Calculated properties

formula & symmetry & functional & remark & result \\
\hline
tetragonal K₂MoCl₆ & I4/mmm & r2SCAN+U+rVV10 & - & volume of the conventional unit cell 466.9 Å³; number of atoms in the cell 18 \\
CaMgO2 & Pmmn & r2SCAN meta-GGA & - & volume of the conventional unit cell 92.64 Å³; number of formula units Z 2 \\
Mg2GeSiN4 & Pc & PET-OMat-S (machine-learned potential) & - & volume of the conventional unit cell 183.3 Å³; number of atoms in the cell 16; volume per atom 11.46 Å³ \\
monoclinic CoAl₇ & P2/m & MEAM (force field) & - & volume of the conventional unit cell (8 atoms) 122.4 Å³ \\
hexagonal RaS & P6₃/mmc & r2SCAN meta-GGA & - & volume of the conventional unit cell 142.5 Å³; number of formula units Z 2; volume per atom 35.63 Å³ \\
trigonal Rh₂CuH₃ & P3̄m1 & r2SCAN meta-GGA & - & volume of the conventional unit cell 47.28 Å³; number of atoms in the cell 6 \\
cubic PmPd₄Hg & F4̄3m & r2SCAN meta-GGA & - & volume of the conventional unit cell 436.8 Å³; number of formula units Z 4; volume per atom 18.20 Å³ \\
monoclinic TiNb₃Mn₈ & Cm & r2SCAN meta-GGA & - & volume of the conventional unit cell 349.0 Å³; number of atoms in the cell 24; volume per atom 14.54 Å³ \\
monoclinic Li₅SbO₅ & C2/m & r2SCAN meta-GGA & - & volume of the conventional unit cell 212.0 Å³; number of atoms in the cell 22 \\
orthorhombic Mn₆OF₁₁ & Amm2 & PBE+U & - & volume of the conventional unit cell 481.7 Å³; number of formula units Z 2 \\
B2 MgAu & Pm3̄m & SCAN & - & volume of the conventional unit cell 34.19 Å³; number of atoms in the cell 2 \\
HfTiPd6 & P63/mmc & r2SCAN meta-GGA & - & volume of the conventional unit cell (16 atoms) 244.8 Å³ \\
tetragonal SrCo₃O₄ & P4/mmm & r2SCAN meta-GGA & doubtful & volume of the conventional unit cell 107.9 Å³; number of formula units Z 1 \\
tetragonal CaSrZr₂O₆ & P4/mmm & SevenNet-l3i5 (machine-learned potential) & - & volume of the conventional unit cell 146.1 Å³; number of formula units Z 1 \\
Au2Al2Se3Te & C2 & OFR2 & - & volume of the conventional unit cell 399.7 Å³; number of formula units Z 2 \\
monoclinic Al₂AsP & Cm & DFT (PBEsol) & - & volume of the conventional unit cell 173.2 Å³; number of formula units Z 2 \\
tetragonal In₂GeTe & I4̄2d & HSEsol & - & volume of the conventional unit cell (Z = 4) 506.1 Å³; volume per atom 31.63 Å³ \\
Sc3Zn & I4/mmm & OFR2 & - & volume of the conventional unit cell (Z = 2) 167.0 Å³ \\
orthorhombic Ca₃PbF₂ & Cmcm & r2SCAN meta-GGA & - & volume of the conventional unit cell 555.4 Å³; number of atoms in the cell 24 \\
thenardite-type Ag₂SO₄ & - & r2SCAN+rVV10 & - & volume of the conventional unit cell 749.3 Å³; number of atoms in the cell 56 \\
Ca2Al2O5 & Ima2 & r2SCAN+rVV10 & - & volume of the conventional unit cell 403.2 Å³; number of formula units Z 4; volume per atom 11.20 Å³ \\
monoclinic LiSe₈ & C2 & DFT (PBEsol) & - & volume of the conventional unit cell (Z = 2) 464.7 Å³; volume per atom 25.82 Å³ \\
tetragonal La₂ZnTiO₆ & P4/mmm & PET-OMat-S (machine-learned potential) & - & volume of the conventional unit cell (Z = 1) 124.7 Å³ \\
tetragonal NbWMo₂ & P4/mmm & OFR2 & - & volume of the conventional unit cell 63.96 Å³; number of atoms in the cell 4 \\
tetragonal FeF₃ & P4/mbm & r2SCAN+U & - & volume of the conventional unit cell 110.9 Å³; number of atoms in the cell 8; volume per atom 13.86 Å³ \\
cubic antiperovskite Sr₃SnO & - & r2SCAN meta-GGA & - & volume of the conventional unit cell 136.8 Å³; number of formula units Z 1 \\
monoclinic HfWV₂S₈ & P2/m & MACE-MPA-0 (machine-learned potential) & - & volume of the conventional unit cell 216.4 Å³; number of atoms in the cell 12; volume per atom 18.04 Å³ \\
cubic PdTe₂ & Pa3̄ & optB88-vdW & - & volume of the conventional unit cell 301.4 Å³; number of formula units Z 4 \\
ZnCdAs2P2 & P1 & DFT-LDA & - & volume of the conventional unit cell 124.3 Å³; number of formula units Z 1 \\
orthorhombic MoRh₂ & Cmcm & OFR2 & - & volume of the conventional unit cell (Z = 4) 168.3 Å³; volume per atom 14.02 Å³ \\
tetragonal HfZrAg & I4mm & PET-MAD-S 1.6 (machine-learned potential) & - & volume of the conventional unit cell (Z = 2) 125.5 Å³; volume per atom 20.92 Å³ \\
monoclinic La₂PdRh & Pm & optB88-vdW & - & volume of the conventional unit cell (Z = 1) 100.9 Å³; volume per atom 25.23 Å³ \\